Calculated properties

With r2SCAN+rVV10, we obtain for InTeBr (P2_1/c) an energy above the convex hull of 0.0 meV atom⁻¹, a cohesive energy per atom of 2.90 eV/atom, a crystal density of 5.14 g/cm^3 and a heat of formation with spin-orbit effects included of -0.683 eV/atom.